Within r2SCAN+rVV10, Ca4Cu3Sb8 (space group P-4m2) is found to have a unit cell volume of 373.8 Å³ and a number of formula units Z of 1. Within PBE+D3(BJ), monoclinic Sn4Se3S5 (space group Cm) is found to have a unit cell volume of 569.0 Å³ and a number of formula units Z of 2. Within r²SCAN, hexagonal TiCuSn (space group P6_3mc) is found to have a unit cell volume (6 atoms) of 100.7 Å³. BiSb (space group R3m) was studied in LDA, where its volume of the conventional unit cell (hexagonal axes, 6 atoms) equals 191.8 Å³. hexagonal AuIn2 (space group P6_3/mmc) was studied in PBEsol, where its unit cell volume equals 134.5 Å³ and its number of formula units Z equals 2. TlIn (space group R-3m) was studied in LDA, where its conventional cell volume (hexagonal axes, 6 atoms) equals 157.1 Å³ and its volume per atom equals 26.19 Å³. anti-CdI2-type Ta2C was studied in LDA, where its unit cell volume (3 atoms) equals 40.10 Å³ and its volume per atom equals 13.37 Å³. cubic NbCoSn (space group F-43m) was studied in PBE, where its cell volume (Z = 4) equals 212.2 Å³ and its volume per atom equals 17.68 Å³. Within r²SCAN, rhombohedral TlBiTe2 (space group R-3m) is found to have a volume of the unit cell (hexagonal axes) of 428.2 Å³ and a number of atoms in the cell of 12. Within r²SCAN, BaCrH3 (space group Pm-3m) is found to have a unit cell volume of 68.25 Å³, a number of atoms in the cell of 5 and a volume per atom of 13.65 Å³. orthorhombic ZrZn (space group Pnma) was studied in r²SCAN, where its volume of the conventional unit cell equals 149.0 Å³ and its number of atoms in the cell equals 8. orthorhombic V5B6 (space group Cmmm) was studied in r²SCAN, where its cell volume (Z = 2) equals 189.9 Å³ and its volume per atom equals 8.630 Å³. Within LDA, rhombohedral In3GaAsSb3 (space group R3m) is found to have a cell volume V (hexagonal axes) of 737.5 Å³ and a number of formula units Z of 3. Within r²SCAN, Sr4Mg3Al5 (space group P63/mmc) is found to have a cell volume (24 atoms) of 630.5 Å³ and a volume per atom of 26.27 Å³. Within HSE12s, Sn2Si2Ge3C (space group Cmm2) is found to have a volume of the conventional unit cell of 338.0 Å³, a number of formula units Z of 2 and a volume per atom of 21.12 Å³. Within r²SCAN, monoclinic La2Cu2ZnSn (space group Pc) is found to have a conventional cell volume (Z = 2) of 277.3 Å³.